DFT results

Formula & Symmetry & Functional & Cell volume (hexagonal axes, Z = 3) [Å³] \\
\hline
NaAlPb2O6 & R3 & HSE06 & 362.8 \\